trigonal UMnCl6 [P-31c, No. 163] / r²SCAN+U+rVV10 shifted to the HSE06 gap / index of refraction at 589 nm for light polarized perpendicular to the c-axis 1.83 / refractive index n_c at 589 nm 1.77
LaAsTe(101) contacted by CuAl(11-2) / r²SCAN+rVV10 with HSE06 band edges (remark: this method failed a lab check: a barrier's change between two metals on one substrate) / n-type Schottky barrier height 0.09 eV
Y3Pd4Si4 [Immm] / r2SCAN / mean net atomic charge of Y from Bader analysis 1.71 e / mean net atomic charge of Pd from Bader analysis -0.83 e / mean net atomic charge of Si from Bader analysis -0.45 e
triclinic FeB12H12 [P-1, No. 2] / r²SCAN+rVV10 / E_f -0.14 eV per atom
monoclinic AgNiS2O8 [C2/m, No. 12] / r²SCAN+U / O 2p orbital occupancy per atom 4.9 / VBM-referenced center of mass of the occupied O 2p partial DOS -3.68 eV
trigonal Pt2TlS3 [P-3m1, No. 164] / HSE06+SOC / intrinsic a-axis conductivity per unit relaxation time (σ_a/τ) at T = 900 K 0.0018 ×10¹⁸ per Ω m s / ratio of c-axis electrical conductivity to relaxation time at 900 K without doping 0.0032 ×10¹⁸ per Ω m s
orthorhombic Ni4Fe [Immm, No. 71], +3% biaxial strain in the (100) plane / r2SCAN / a-axis length 2.436 angstrom / unit-cell edge length b 3.606 angstrom / unit-cell parameter c 12.80 angstrom / mass density 8.582 g/cc / ⟨d_NN⟩ 2.436 angstrom / minimum distance from Ni to its nearest neighbors 2.436 angstrom [experimental value: unstrained Fe0.2Ni0.8 (alloy, fcc, Fm-3m): density = 8.65 g/cm³ (298 K)]
tetragonal GaLa3O [P4/mmm, No. 123] / r2SCAN / unscreened Drude plasma energy 4.05 eV / minimum unscreened ħω_p over polarizations 3.08 eV / lowest volume plasmon energy E_p 11.94 eV / Q_LSP (−ε′/ε″) at 633 nm 0.50 / absorptance averaged over the solar spectrum in the opaque limit 35 % / VLT (10 nm film) 27 %
Li2C2O4 [P21/c] / r2SCAN / static relative permittivity 8.8
Zr6CuTe2 [P-62m] / r2SCAN / elastic constant C11 204 GPa / elastic constant C12 84.7 GPa / elastic constant C13 79.0 GPa / elastic constant C33 174 GPa / elastic constant C44 67.0 GPa
rhombohedral BiSnInAg3 [R3, No. 146] / PBEsol / D(E) averaged from about 0.2 eV below to about 0.2 eV above E_F 0.362 states/eV per atom
orthorhombic NiO2F [C222_1, No. 20] / HSE06 / D(E) averaged from about 0.2 eV below to about 0.2 eV above E_F 0.363 states/eV per atom
rutile germanium dioxide, aluminum at the germanium position, in the growth that favours it most / r²SCAN with HSE06 band edges (remark: further charges may be stable) / ΔH_f (E_F = E_VBM + E_g/2) 0.32 eV
tetragonal B2Al3N4P [I-4m2, No. 119] / TM / calculated E_g (direct) 1.142 eV
monoclinic IrLa2SrO6 [P2_1/c, No. 14] / r2SCAN / elastic constant C46 -2.4 GPa
tetragonal Nb9Ta [P4/mmm, No. 123] / r2SCAN / colour parameter L* 77 / CIELAB red-green coordinate a* 2 / CIE b* -3 / chroma C* 4
Ag2MgSiS4 [I-42m] / r2SCAN / calculated E_g 1.98 eV
trigonal HfGa5La5SrO18 [P3, No. 143] / r2SCAN / mean atomic volume 12.1 Å^3/atom
tetragonal InIr3Ti2 [P4/mmm, No. 123] / r2SCAN / titanium electric field gradient (V_zz) 0.67 ×10²¹ V/m² / η of the EFG at Ti 0.00 / Ti quadrupolar coupling magnitude 4.00 MHz / highest-frequency Ti NQR line 0.858 MHz / indium electric field gradient (V_zz) -3.86 ×10²¹ V/m² / η of the EFG at In 0.00
Mg6SnO8 [Fm-3m], N on O's site, site 24e at 0.24 0 0 / r²SCAN with HSE06 band edges (remark: The perfect crystal gains by a distortion that a defect or a carrier set off in another calculation, so it is probably unstable at 0 K, and these numbers are for the undistorted form) / (+/0) charge transition level above the VBM 1.23 eV / (+/0) charge transition level below the CBM 4.34 eV / (0/-) charge transition level above the VBM 2.47 eV / (0/-) charge transition level below the CBM 3.10 eV
K3YNp2Te6 [C2/m] / r²SCAN+rVV10 / K 3p orbital occupancy per atom 6.0 / VBM-referenced center of mass of the occupied K 3p partial DOS -14.18 eV / Y 4d orbital occupancy per atom 1.8 / Np 6d orbital occupancy per atom 1.9 / Np 5f orbital occupancy per atom 4.2 / VBM-referenced center of mass of the occupied Np 5f partial DOS -0.53 eV
orthorhombic GaIn3P3Sb [Amm2, No. 38], (010) surface plane, 8.4 Å film / HSE06 / surface energy γ 0.69 J/m^2
ZnGeP2(101)/CuGaSe2(101) stack, fit 2 / r²SCAN+rVV10 (remark: this method missed its lab check) / conduction band offset (ZnGeP2 relative to CuGaSe2) 0.66 eV
half-Heusler titanium nickel tin / r2SCAN / calculated E_g 0.53 eV
cubic Pb2FeZrO6 [Fm-3m, No. 225] / SevenNet-0 (machine-learned potential) (remark: without LO-TO splitting) / highest Γ-point phonon frequency 651 cm^-1
Zr6MoTe2 [P-62m] / r²SCAN+rVV10 (remark: the magnetic order is undecided) / total magnetic moment per atom 0.13 μ_B/atom
cubic ZrMg6O8 [Fm-3m, No. 225] / r2SCAN / K/G 1.40 / longitudinal wave speed c_L 8.33 km s⁻¹ / transverse sound velocity 5.04 km s⁻¹ / Debye velocity 5.57 km s⁻¹ / Debye temperature T_D 757 K / κ_ph,min 2.1 W/m-K
tetragonal NiNa2Cl5 [I4mm, No. 107] / HISS (remark: doubtful: it relaxed to a cell whose proportions differ from the given one's by over 8%) / total magnetic moment per atom 0.12 μ_B/atom
Bi2SiO5 [C2/c], electrons / HSE06+SOC / Seebeck coefficient α for a doping density of 1e+18/cm³ at 900 K -720 μV/K / Seebeck coefficient α for a doping density of 1e+19/cm³ at 900 K -521 μV/K / Seebeck coefficient α for a doping density of 1e+20/cm³ at 900 K -324 μV/K / Seebeck coefficient α for a doping density of 1e+21/cm³ at 900 K -132 μV/K
rhombohedral Ac3CeCs3Se8 [R-3m, No. 166] / r²SCAN+rVV10 / calculated direct band gap 1.21 eV / calculated SOC-corrected band gap 1.09 eV
monoclinic V2Ti3O9 [C2/c, No. 15] / r²SCAN+U shifted to the HSE06 gap / calculated absorption onset relative to the band gap 0.19 eV / direct absorption edge (α = 10 μm⁻¹) 2.75 eV / α_direct at λ = 589 nm 0.00 per μm / ideal solar cell efficiency η (thickness L = 0.5 μm, direct absorption) 13.2 %
orthorhombic MgCa2AsP [Cmc2_1, No. 36] / r²SCAN+SOC / VB split-off energy 0.14 eV / spin-orbit-induced spin splitting in the valence band 8 meV / valence-band spin-splitting coefficient α 0.23 eV Å / conduction-band spin splitting Δ_c 0.00 meV